Calculated properties

[r²SCAN+rVV10] C16H10O2S in P-1: gap slope with pressure = -69.2 meV/GPa, calculated gap slope with log volume = 0.91 eV, calculated least direct gap slope with log volume = 0.93 eV, hydrostatic bulk modulus = 13.1 GPa
[LAK] HfIrGa in F-43m, on the lattice of HfIrSn: density of states within about 0.2 eV of the Fermi level = 1.534 states/eV per atom, mean Fermi velocity = 2.324 10⁵ m/s
[r2SCAN] Hf2Ni3Cu4 in C2/m, (20-1) face, without spin polarization: surface energy = 2.1 J/m²
[vdW-DF2] CaPb2O2Cl2 in C2/m, 2D slab, layer count 1: surface electron affinity = 3.3 eV
[r2SCAN] BaLaAgO3 in P2_1/m: static permittivity = 15
[r²SCAN+U+rVV10] LiFeCl4 in P2_1/c: volume = 23 Å³ per atom
[r²SCAN+rVV10] W (110)/C (110) (diamond type) stack (remark: this method failed its lab check): work of separation = 5.70 J/m², work of adhesion (at most twice the metal's surface energy) = 5.70 J/m², contact angle = 63 degrees [measured: W on C (graphite): work of adhesion 0.014 J/m² (in dry N2, not clean surfaces in vacuum; DMT contact model, AFM colloidal probe pull-off)]
[r²SCAN+SOC] ScTiCo4Al2 in P4/mmm: net moment = 0.1 μB per atom
[r2SCAN] MgZnSe2 in R3m, -3.6% biaxial strain in the (0001) plane, other dimensions held: mean distance to the nearest neighbour = 2.430 Å, shortest distance from Mg to its first shell of neighbours = 2.474 Å, longest distance from Mg to its first shell of neighbours = 2.524 Å
[r2SCAN] NdCoSi3 in I4mm, (101) surface, ending in Nd over Si and, on the other side, ending in Si over Si and Co: mean surface energy = 1.49 J/m², mean tensile surface stress averaged over directions = 1.8 N/m
[r²SCAN+rVV10 with HSE06 band edges] CdSnAsP in I2_12_12_1, lithium substituting for cadmium (Li_Cd), under the most favorable growth conditions for the defect: formation energy with Fermi level in mid gap = 0.59 eV
[PBEsol] MgCdO2 in R-3m: lowest optical phonon at the zone centre (negative if imaginary) = 154.3 cm⁻¹, mean electronic relative permittivity = 4.751, mean lattice thermal conductivity at 300 K = 7.657 W/(m K), lattice thermal conductivity across the c axis at 300 K = 8.067 W/(m K), lattice thermal conductivity along the c axis at 300 K = 6.838 W/(m K), mean lattice thermal conductivity at 300 K with a single isotope of each element = 7.848 W/(m K)
[rVV10] Ge2H4O2SSe in Pc: energy of formation = -0.3 eV per atom
[r²SCAN+rVV10] Ga2S3 in Cmc2_1: energy above hull = 65 meV/atom, cohesive energy = 3.81 eV/atom, density = 3.91 g/cm³ [measured: Ga2S3 (Cc): cohesive energy 3.92 eV per atom (heats of formation), density 3.65 g/cm³ (298 K)]
[r2SCAN] ZrNb2P in Cmcm: mean Bader charge (Zr) = 1.24 e, mean Bader charge (Nb) = 0.27 e, mean Bader charge (P) = -1.79 e
[TM] rock salt TaC: density of states within about 0.4 eV of the Fermi level = 0.309 states/eV per atom
[r2SCAN] Hf6ON in P-31c: interband ε2 (0.5 eV) = 51, interband ε2 (0.75 eV) = 39, interband ε2 (1 eV) = 29, interband ε2 (1.25 eV) = 24, interband ε2 (1.5 eV) = 22, interband ε2 (2 eV) = 17
[r2SCAN] TaMo3 in Immm: density = 12.02 g/cm³, mean distance to the nearest neighbour = 2.740 Å, lattice constant a = 3.186 Å, lattice constant b = 4.508 Å, lattice constant c = 9.022 Å, mean distance from Mo to its 8 nearest neighbours = 2.756 Å
[r2SCAN] Ba8La4Cu3O6N6 in Immm: surface energy of the lowest termination of the easiest face = 0.25 J/m²
[r²SCAN+rVV10] Rb4OBr2 in I4/mmm: net moment = 0.0 μB per atom
[PET-MAD-S 1.6 (machine-learned potential)] MgHf3C in Pm-3m: bulk modulus = 121 GPa
[r2SCAN] Re2P in Pnma: unscreened plasma energy of free electrons = 4.37 eV, least unscreened plasma energy over polarisations = 3.82 eV, sunlight absorbed by an opaque piece = 48 %, daylight through a 10 nm film = 16 %, width of hyperbolic range = 0.00 eV, mean interband ε2 from 800 to 2500 nm = 16
[HSE06 with spin–orbit coupling] Nb2Rh2GaSb in I-42d: undoped Seebeck coefficient with scattering by density of states (600 K) = -470 μV/K, undoped Seebeck coefficient with scattering by density of states (900 K) = -361 μV/K
[HSE06] Ce2PuS6 in Immm: calculated least direct gap = 1.41 eV